Calculated properties

Within r2SCAN+rVV10, GaInSe3TeZn (P1, no. 1) (at 300 kelvin) is found to have a lattice thermal conductivity κ_L in the a direction of 4.9 W m⁻¹ K⁻¹, a phonon thermal conductivity along b of 5.1 W m⁻¹ K⁻¹ and a phonon thermal conductivity parallel to c of 6.4 W m⁻¹ K⁻¹.
B2K2S7 (C2/c, no. 15) (at 600 kelvin) was studied in DFT-r2SCAN, where its phonon thermal conductivity equals 0.72 W m⁻¹ K⁻¹, its k_L (no isotope scattering) equals 0.72 W m⁻¹ K⁻¹, its lattice thermal conductivity at a grain size of 100 nm equals 0.67 W m⁻¹ K⁻¹, its phonon thermal diffusivity D_ph equals 0.43 mm²/s, its volumetric specific heat at constant volume equals 1.69 MJ/(m³ K) and its anharmonic phonon linewidth as a percentage of phonon frequency (weighted by heat capacity) equals 7.6.